DFT results

According to r²SCAN, Ti4Co (space group I4/m, tetragonal) has a net magnetic moment of 0.01 μB/formula unit.